Computed values

r2SCAN predicts that CsGa3(SeO3)2F6 (P63mc) has a vibrational free energy (50 K) of 61 meV/atom, a vibrational free energy (100 K) of 58 meV/atom, a vibrational free energy (200 K) of 46 meV/atom, a vibrational free energy (298 K) of 26 meV/atom, a vibrational free energy (600 K) of -72 meV/atom and a vibrational free energy (1000 K) of -258 meV/atom.